Calculated properties

Within r²SCAN, rhombohedral Cd1 Hg3 Te4 (R3m) is found to have a conventional cell volume (hexagonal axes) of 850.9 Å³ and a number of formula units Z of 3.

Sc3Ge (Pm-3m) was studied in GGA-PBEsol, where its volume of the unit cell (Z = 1) equals 78.68 Å³.

B2 CoFe (Pm-3m) was studied in DFT-LDA, where its cell volume (2 atoms) equals 21.22 Å³ and its volume per atom equals 10.61 Å³.

Within WC, Tl4AgInH8 (Cmmm) is found to have a unit-cell volume of 486.2 Å³ and a number of atoms in the cell of 28.

YSc(OH)6 (R-3) was studied in r2SCAN+rVV10, where its unit cell volume (hexagonal axes, 168 atoms) equals 1571 Å³ and its volume per atom equals 9.350 Å³.

Within r²SCAN, orthorhombic Ca1 Co2 O4 (Cmcm) is found to have a cell volume (28 atoms) of 264.0 Å³.

Within r²SCAN, trigonal Au2 Ca1 In1 Zn2 (P-3m1) is found to have a volume of the conventional unit cell (6 atoms) of 120.1 Å³.

Within r2SCAN+rVV10, trigonal Nb1 S3 V1 (P-3) is found to have a conventional cell volume of 524.7 Å³ and a number of formula units Z of 6.

Within r2SCAN+rVV10, Rb3TlNp2Te6 (C2/m) is found to have a cell volume V of 931.0 Å³, a number of atoms in the cell of 24 and a volume per atom of 38.79 Å³.

monoclinic Al1 Br1 I2 (Cm) was studied in DFT-LDA, where its cell volume V (8 atoms) equals 277.8 Å³.

orthorhombic Ge1 Si4 Y3 (Amm2) was studied in HSE, where its unit cell volume equals 319.4 Å³ and its number of atoms in the cell equals 16.

trigonal Ba1 O9 Sr2 Ti3 (P-3m1) was studied in GGA-PBEsol, where its volume of the conventional unit cell (15 atoms) equals 180.5 Å³.